Crystal; Symmetry; Case; expt.; Method; Remark; Calculated energy band gap [eV]
CuKO₂; Pmmm; -; -; HSE06; -; 2.54
Al₂Ti₅Sb; I4/mcm; -; -; r2SCAN; -; 0.00
scheelite HfGeO₄; -; ε_biax = +2.4% in the (001) plane, all other strains zero; -; DD-RSH-CAM+SOC; -; 7.15
InHg₂AgTe₄; I-42m; -; -; HSE06; -; 0.48
PuCaNa₂Br₈; P2/m; -; -; HSE06; -; 1.36
Zr5Ru4Co; P4/mmm; at 3 GPa; -; r2SCAN; -; 0.00
SnAg₂SSe₂; Cmc2₁; -; -; r2SCAN0; doubtful; 1.67
claudetite I (As₂O₃); -; lattice parameters and atomic positions from r2SCAN+rVV10; band gap = 4.0 eV (monoclinic); QSGW with the vertex; -; 6.65